First-principles data

Crystal & Symmetry & Method & Result \\
\hline
TiVO4 & Cmmm & r2SCAN+U & antiferromagnetic transition temperature 10 K; molecular-field ordering temperature 42 K; Weiss temperature θW 31 K \\
cubic NiZrF6 (nickel zirconium fluoride) & Fm-3m, #225 & r2SCAN+U & antiferromagnetic transition temperature 5.4 K; molecular-field ordering temperature 7.3 K; Weiss temperature θW -8.5 K; magnon bandwidth 2.0 meV; fastest spin-wave speed 1.4 km/s \\
orthorhombic OsBr2F2 & Cmmm, #65 & r2SCAN+rVV10 & antiferromagnetic transition temperature 60 K; molecular-field ordering temperature 147 K; Weiss temperature θW -212 K; magnon bandwidth 45 meV; fastest spin-wave speed 25 km/s; minimum spin-wave velocity 6.3 km/s \\
triclinic LiFeV(PO4)2(OH)2 & P1, #1 & r2SCAN+U & antiferromagnetic transition temperature 37 K; molecular-field ordering temperature 75 K; Weiss temperature θW -50 K; magnon bandwidth 34 meV; fastest spin-wave speed 4.2 km/s; minimum spin-wave velocity 1.1 km/s \\
tetragonal K2OsBr6 (potassium osmium bromide) & I4/mmm, #139 & r2SCAN+rVV10 & antiferromagnetic transition temperature 108 K; molecular-field ordering temperature 141 K; Weiss temperature θW -141 K; magnon bandwidth 36 meV; fastest spin-wave speed 27 km/s; minimum spin-wave velocity 21 km/s \\
tetragonal BaLaZnRuO6 & I-4, #82 & r²SCAN & antiferromagnetic transition temperature 16 K; molecular-field ordering temperature 44 K; Weiss temperature θW -122 K; magnon bandwidth 14 meV; fastest spin-wave speed 8.6 km/s \\
tetragonal Ti-Ir-In compound Ti2IrIn & P4/mmm, #123 & r²SCAN & antiferromagnetic transition temperature 277 K; molecular-field ordering temperature 363 K; Weiss temperature θW 182 K; magnon bandwidth 519 meV \\
tetragonal Cs2VF4 (cesium vanadium fluoride) & I4/mmm, #139 & r2SCAN+U & antiferromagnetic transition temperature 27 K; molecular-field ordering temperature 65 K; Weiss temperature θW -66 K; magnon bandwidth 11 meV; fastest spin-wave speed 5.1 km/s \\